| Compound | Symmetry | Method | Formation energy from the elements [eV/atom] |
|---|---|---|---|
| rhombohedral K7 S6 Sb1 | R3, no. 146 | r²SCAN | -1.10 |
| tetragonal Ge1 Hg2 Te4 | I-42m, no. 121 | r²SCAN+rVV10 | -0.04 |